First-principles data

At the r²SCAN level, Ag3 Ga1 S3 [#14] shows an average electron effective mass of 0.19 m0. According to r²SCAN, B2 H1 O9 P2 Rb1 [#14] has an average electron effective mass of 0.56 m0. At the PBEsol level, HgZn5Se6 [P3m1] (remark: doubtful: the gap is so narrow that the bands may be inverted) shows an average electron effective mass of 0.05 m0. At the PBEsol level, Nb2 O7 Sn2 [#12] (remark: doubtful) shows an average electron effective mass of 0.87 m0. According to SCAN, Ge3 O8 Pb1 [#12] (-1.6% uniaxial strain along [010]) has an average electron effective mass of 0.20 m0. At the r2SCAN+D3(BJ) level, C$_6$H$_3$Cl$_3$ [#15] (at 1 GPa) shows an average electron effective mass of 3.06 m0. At the r2SCAN+rVV10 level, Ce1 K3 S6 Y2 [#12] shows an average electron effective mass of 0.76 m0. According to SCAN+rVV10, LiCa4Ga3N6 [Im-3m] has an average electron effective mass of 0.28 m0. According to r2SCAN+rVV10, lutetium orthothiophosphate (LuPS$_4$) [#14] has an average electron effective mass of 1.00 m0. According to r²SCAN, Ag2 Ba2 O2 Se2 Zn1 [#139] has an average electron effective mass of 0.16 m0. At the r2SCAN+U+rVV10 level, WSe6ICl6 [P-1] shows an average electron effective mass of 2.50 m0. According to PBEsol, Ba1 Ga4 O7 [#31] has an average electron effective mass of 0.33 m0. According to r²SCAN, H2 Hf1 Se1 [#160] (remark: doubtful) has an average electron effective mass of 0.32 m0. According to MVS, Cs1 Li4 P2 Rb1 [#25] has an average electron effective mass of 0.35 m0. At the r2SCAN+rVV10 level, C$_4$H$_{20}$I$_8$N$_2$O$_4$Sb$_2$ [#14] shows an average electron effective mass of 2.30 m0. According to PBEsol+U+SOC, H6 La1 Rh1 [#166] (remark: doubtful) has an average electron effective mass of 0.53 m0. At the r²SCAN level, Eu1 H2 O7 P2 [#15] shows an average electron effective mass of 0.53 m0. According to r²SCAN, ScRhO3 [Cmcm] has an average electron effective mass of 1.10 m0. According to r2SCAN+rVV10, a 2D sheet of Pt1 S6 Sn1 Ti1 [#146] (2 layers) has an average electron effective mass of 1.01 m0. At the r²SCAN level, caesium triborate (CsB$_3$O$_5$) [#19] shows an average electron effective mass of 0.56 m0. According to MN15-L, As2 Ba2 Mg1 [#36] has an average electron effective mass of 0.46 m0. At the r²SCAN level, Y2MnO2Se2 [Cmc21] shows an average electron effective mass of 3.80 m0. At the r²SCAN level, NaBeCrSe3 [Cmcm] shows an average electron effective mass of 1.10 m0. According to r2SCAN+rVV10, Bi1 Gd1 Se3 [#160] has an average electron effective mass of 0.44 m0.